First-principles data

Compound & Symmetry & Functional & Minimum bismuth–oxygen bond distance d_min [Å] & Minimum yttrium–oxygen bond distance d_min [Å] & Minimum sodium–oxygen bond distance d_min [Å] \\
\hline
NaY2BiO6 & R3 & DFT-r2SCAN & 2.10 & 2.20 & 2.31 \\